DFT results

We ran r2SCAN+rVV10 on YCuSnTe3 (space group P21/m) and found that its NN Cu–Te separation is 2.63 angstrom, its NN Y–Te separation is 3.01 angstrom and its NN Sn–Te separation is 3.22 angstrom.

When the silicon–nitrogen complex (Si_Hf–N_O) in orthorhombic hafnium(IV) oxide (space group Pca21) is calculated with PBE0 (remark: N_O–Si_Hf(+4) has rearranged away from the named sites), the transition level (3+/4+) above E_v is 1.90 eV.

When Mn7Co (space group I4/mmm) is calculated with SevenNet-0 (machine-learned potential), the shear modulus (VRH average) is 54.26 GPa, the modulus of elasticity (Hill average) is 151.7 GPa, the C11 is 275.6 GPa, the C12 is 217.4 GPa, the C13 is 239.5 GPa and the C33 is 303.6 GPa.

When GaAl3N4 (space group P-4m2) (+2% biaxial strain in the (100) plane, other dimensions held) is calculated with r2SCAN meta-GGA, the strain energy per atom is 12.92 meV atom⁻¹ and the avg. in-plane stress (+ = tension) is 9.597 GPa.

When Ru(0001) on Ga2O3(11−20) (corundum structure) is calculated with r2SCAN+rVV10 (remark: this method failed a lab check: a work of adhesion's change between two substrates), the W_sep is 2.11 J m⁻², the work of adhesion (lesser of the work of separation and twice the metal surface energy) is 2.11 J m⁻² and the Young's contact angle is 110 °.

We ran DFT-LDA on rhombohedral PbSrSTe (space group R3m) and found that its θ_D^el is 222.6 K.

We ran HSE06 hybrid DFT on the vacancy–beryllium complex (V_In–Be_Ga) in CuAu-I ordered In0.5Ga0.5As (atomically ordered alloy) (remark: Be_Ga–v_In(0) can rearrange into a lower defect; the host may rearrange around Be_Ga–v_In(0); Be_Ga–v_In can rearrange into a lower defect) and found that its spin magnetic moment in the 0 charge state is 0 Bohr magnetons.

We ran HSE06 hybrid DFT on an indium phosphide (110)/zinc selenide (110) heterostructure and found that its valence-band edge of InP above that of ZnSe is 0.63 eV.

When Pb2SeS (space group R-3m) is calculated with phonons at Γ and the response to a field (r2SCAN+rVV10), the low-frequency dielectric constant used as input to AMSET is 206.3 and the polar phonon effective energy ħω_eff is 23 meV.

We ran r2SCAN meta-GGA on the (103) surface of CeZr2GeO8 (space group I-42m) and found that its γ_surf is 1.35 J m⁻².

We ran r2SCAN meta-GGA on monoclinic zinc iodate (space group P21) and found that its powder d_eff is 8.31 pm/V, its largest second-harmonic generation d coefficient for all-parallel polarisations is 10.5 pm/V and its Miller's delta is 0.347 pm/V.

We ran r2SCAN meta-GGA on PIO4 (space group C2/c) and found that its electron band mass is 1.30 m₀.

We ran HSE06 hybrid DFT on CaVO2(PO4) (space group P21/c) and found that its computed minimum direct band gap is 4.03 eV and its computed band gap with SOC is 3.94 eV.

We ran r2SCAN meta-GGA on monoclinic RuAsTe (space group P21/c) and found that its ΔE_f is -0.34 eV per atom.

When rhombohedral Sc2CrAl3 (space group R-3m) is calculated with r2SCAN + SOC, the orbital contribution to the Sc magnetic moment with spins oriented along the c axis is -0.002 Bohr magnetons and the orbital magnetic moment of scandium with spins along the a axis is -0.002 Bohr magnetons.

We ran r2SCAN meta-GGA on rhombohedral W6Mo (space group R-3) and found that its computed energy gap is 0.00 eV.